Compound	Space group	System	Functional	Remark	Result
(101) HfMoSi surface	Pnma, #62	-	r²SCAN	on (101), N next to Hf and Mo, H to Mo	NH3 dissociation barrier relative to the adsorbed molecule at the r2SCAN level 0.68 eV; transition-state (TS) energy for NH3 splitting at the r2SCAN level -0.694 eV
Ca2Al3Si	R-3m	(0001) surface	r²SCAN	on (0001), N next to Ca, H to Ca and Si	NH3 dissociation barrier relative to the adsorbed molecule at the r2SCAN level 1.01 eV; dissociative adsorption barrier of gas-phase NH3 (r2SCAN) 0.15 eV; transition-state (TS) energy for NH3 splitting at the r2SCAN level 0.146 eV
(01-18) Tm4S3 surface	R-3m, #166	-	r²SCAN	on (01−18), next to Tm	NH3 dissociation barrier relative to the adsorbed molecule at the r2SCAN level 0.71 eV; DFT-r2SCAN energy of side-by-side NH3 dissociation products -2.85 eV; transition-state (TS) energy for NH3 splitting at the r2SCAN level -0.279 eV